Computed values

formula	system	method	remark	result
Be_Ga at the Au(001)/GaAs(001) interface	1.56×10¹⁴ per cm²	r²SCAN	a nearly equal site gives another shift; an idealized interface; this method failed its lab check on Si and Ge	Schottky barrier height for electrons, φ_Bn 0.88 eV; φ_B,p 0.08 eV
I41/amd Mo2N(001) on P212121 BeO2H2(011)	-	r2SCAN+rVV10 with HSE06 band edges	this method failed a lab check: a barrier's change between two metals on one substrate	n-type barrier height 2.11 eV; p-type barrier height 5.49 eV